First-principles data

r2SCAN's bands with HSE06's correction to the gap (without spin-orbit coupling) predicts that K3Cu3P2 (R-3m) (temperature: 300, doping: 20) has a computed signed gap of the bands employed (below zero for overlapping bands) of 2.08 eV.